| crystal | space group | functional | result |
|---|---|---|---|
| ThGeSe | I4/mmm, no. 139 | PBEsol | volume of the unit cell (Z = 4) 280.0 Å³; volume per atom 23.33 Å³ |
| Zr6IrIn2 | P-62m, no. 189 | r²SCAN | volume of the unit cell (9 atoms) 199.5 Å³; volume per atom 22.17 Å³ |